Computed values

V₄SnC₂P (P6̄m2, hexagonal) was studied in DFT-r2SCAN (remark: metallic, and in good metals electrons carry most of the heat), where its bulk over shear modulus equals 1.71, its longitudinal sound speed equals 7.11 km/s, its transverse sound speed equals 4.07 km/s, its mean sound speed equals 4.53 km/s, its Debye temperature equals 585 K and its minimum lattice thermal conductivity equals 1.6 W/(m K).